formula & symmetry & theory & result \\
\hline
YKSiS₄ & P2₁ & r2SCAN & unit cell volume (14 atoms) 347.6 Å³; volume per atom 24.83 Å³ \\
cubic barium fluoride & Fm-3m & r2SCAN-L & unit cell volume (12 atoms) 236.8 Å³ \\
GaIn₅As₃P₃ & Pm & LDA & unit cell volume (Z = 1) 302.1 Å³ \\
MnPd₃S₄ & P4₂/m & r2SCAN & unit cell volume (Z = 2) 283.8 Å³; volume per atom 17.74 Å³ \\